| Formula | Symmetry | Method | Result |
|---|---|---|---|
| tetragonal intermetallic NbW8 | #139 | GGA-PBEsol | conventional cell volume 285.4 Å³; number of formula units Z 2; volume per atom 15.86 Å³ |
| monoclinic intermetallic FeRu5Sn6 | #12 | GGA-PBEsol | unit cell volume (24 atoms) 457.8 Å³ |
| rhombohedral magnesium mercury oxide MgHgO2 | #166 | GGA-PBEsol | unit cell volume (hexagonal axes) 160.0 Å³; number of formula units Z 3 |
| hexagonal intermetallic CrFe3 | #187 | PET-OMat-S (machine-learned potential) | unit cell volume (4 atoms) 42.33 Å³ |
| orthorhombic sodium copper gold arsenide Na4CuAuAs2 | #51 | r2SCAN+rVV10 | unit cell volume 340.8 Å³; number of atoms in the cell 16 |
| tetragonal Li3GeO | #123 | r²SCAN | unit cell volume (5 atoms) 60.75 Å³ |
| trigonal intermetallic Mn2Ni3Zn | #164 | GGA-PBEsol | volume of the conventional unit cell (Z = 2) 139.6 Å³ |
| hexagonal barium rhodium germanide BaRh3Ge2 | #191 | HSEsol | unit cell volume 105.6 Å³; number of formula units Z 1; volume per atom 17.60 Å³ |
| Hf4C2AsP | P-6m2 | r²SCAN | unit cell volume (Z = 1) 124.0 Å³; volume per atom 15.50 Å³ |
| omega-phase Zr | - | PET-MAD-S 1.6 (machine-learned potential) | cell volume V (3 atoms) 69.71 Å³; volume per atom 23.24 Å³ |
| cubic tin arsenide Sn3As4 | #215 | GGA-PBEsol | volume of the unit cell 192.2 Å³; number of formula units Z 1; volume per atom 27.46 Å³ |
| Cd3Se3O10 | P21 | GGA-PBEsol | unit cell volume 458.9 Å³; number of formula units Z 2 |